DFT results

[HSE06 + SOC] tetragonal AgCuHgSnS₄ (I-4, No. 82): conductivity-to-relaxation-time ratio (undoped, a direction, 600 K) = 0.0043 ×10¹⁸ per Ω m s, conductivity-to-relaxation-time ratio (undoped, a direction, 900 K) = 0.085 ×10¹⁸ per Ω m s, intrinsic c-axis conductivity normalised by the relaxation time τ at 600 K = 0.0046 ×10¹⁸ per Ω m s, intrinsic c-axis conductivity normalised by the relaxation time τ at 900 K = 0.089 ×10¹⁸ per Ω m s
[r2SCAN meta-GGA] V5Cr4Au (P4/mmm): orbital-resolved DOS at E_F for V 3d (eV⁻¹ per V atom) = 0.97, orbital-resolved DOS at E_F for Cr 3d (eV⁻¹ per Cr atom) = 0.47, orbital-resolved DOS at E_F for Au 5d (eV⁻¹ per Au atom) = 0.12
[r2SCAN+rVV10 with HSE06 band edges] TlF (001)/Ba₄Ta₂O₉ (0001) heterostructure: VBO (TlF − Ba₄Ta₂O₉) = 0.38 eV, CBO (TlF − Ba₄Ta₂O₉) = -1.73 eV
[r2SCAN meta-GGA] tetragonal VNi₉Cu₂ (P4/mmm, No. 123): net magnetization = 0.28 μB/atom
[DFT (PBEsol)] HfZrN2O (I4mm): lowest zone-center optical phonon frequency (negative if imaginary) = 168.8 cm-1, relative permittivity ε_r (electronic contribution, averaged over directions) = 5.703, lattice thermal conductivity (κ_xx + κ_yy + κ_zz)/3 at 300 K = 21.71 W/m-K, average lattice thermal conductivity of the isotopically pure crystal at 300 K = 21.85 W/m-K, long-wavelength index of refraction (isotropic average) = 2.388
[GFN1-xTB (tight binding)] rhombohedral Si₂GeSn (R3m, No. 160), +0.8% biaxial strain in the (0001) plane: strain energy per atom = 1.257 meV per atom, mean biaxial stress (tension positive) = 1.072 GPa
[r2SCAN+rVV10] rhombohedral Sr₄N₂Br (R-3m, No. 166): average partial charge on strontium by Bader partitioning = 1.22 e, average partial charge on nitrogen by Bader partitioning = -2.01 e, average partial charge on bromine by Bader partitioning = -0.84 e
[r2SCAN+U] monoclinic CrNbMoO₆ (C2/c, No. 15): avg. spin mag. moment per Cr (own + induced) = 3 μ_B, avg. spin mag. moment per Mo (own + induced) = 2 μ_B
[vdW-DF] tetragonal PdNiGe (P4/nmm, No. 129), Mn(Ni), 1 in 8: density of electronic states g(E) within roughly 0.4 eV on either side of the Fermi level = 0.333 states/eV per atom, spin polarization near the Fermi level = -37.46 %, net spin magnetisation per cell = 2.53 μ_B, highest spin magnetic moment among all atomic sites = 2.534 μ_B
[r2SCAN+rVV10] Pm (0001)/MgCN₂ (01-12): shortest distance across the interface = 2.51 Å, dipole potential step across the interface = 0.79 eV
[r2SCAN meta-GGA] tetragonal Ba₄Ga₄Al (P4₂/n, No. 86): Ba-site V_zz = 13.1 ×10²¹ V/m², η_Q(Ba) = 0.81, abs(C_Q) for Ba = 75.0 MHz, position of the highest-frequency peak in the barium NQR spectrum = 41.4 MHz, Ga-site V_zz = -3.94 ×10²¹ V/m², abs(C_Q) for Ga = 16.3 MHz
[r2SCAN+rVV10] melt-quenched amorphous In₀.₆₉Zn₀.₃₁O₁.₃₄ (remark: a learned potential made the glass): harmonic specific heat at 100 K = 0.180 J/(g K), harmonic specific heat at 150 K = 0.259 J/(g K), harmonic specific heat at 200 K = 0.318 J/(g K), harmonic specific heat at 250 K = 0.360 J/(g K), harmonic specific heat at 300 K = 0.389 J/(g K), harmonic specific heat at 400 K = 0.424 J/(g K)
[r2SCAN+rVV10] orthorhombic Cs₂Pd₃Po₄ (Fmmm, No. 69): ΔE_hull = 0.0 meV per atom, crystal binding energy relative to isolated atoms = 3.32 eV per atom, mass density = 7.64 g/cm3, SOC-corrected formation energy = -0.505 eV per atom
[r2SCAN+rVV10 with HSE06 band edges] BeSe (110) contacted by BaAg₅ (11-21) (remark: this method failed a lab check: a barrier's change between two metals on one substrate): Schottky barrier to the conduction band = 1.61 eV, Schottky barrier to the valence band = 1.73 eV
[r2SCAN+rVV10] monoclinic Cs₂Cd₃S₆ (C2/c, No. 15), (110) slab: specific surface energy = 0.29 J/m2
[r2SCAN meta-GGA] Cd3Hg2Se5 (R3m), +1% biaxial strain in the (10-10) plane: strain energy per atom = 1.220 meV per atom, mean biaxial stress (tension positive) = 0.669 GPa